First-principles data

compound & symmetry & system & functional & remark & result \\
\hline
BaZn2P2O8 & P21/c, no. 14 & fluorine replacing oxygen (F_O), 4e position (0.44, 0.65, 0.62), grown under conditions most conducive to this defect & r2SCAN with HSE06 band edges & - & formation energy E_f of the defect with charge +1 for a Fermi level at the top of the valence band -2.53 eV; formation energy E_f of the defect with charge -1 for a Fermi level at the top of the valence band 5.45 eV \\
VTaO5 & P21/c, no. 14 & oxygen-site vacancy (v_O), 4e position (0.01, 0.52, 0.26), grown under conditions most conducive to this defect & r2SCAN with HSE06 band edges & further charges may be stable & formation energy E_f of the defect with charge +2 for a Fermi level at the top of the valence band -3.94 eV; formation energy E_f of the defect with charge +1 for a Fermi level at the top of the valence band -0.91 eV \\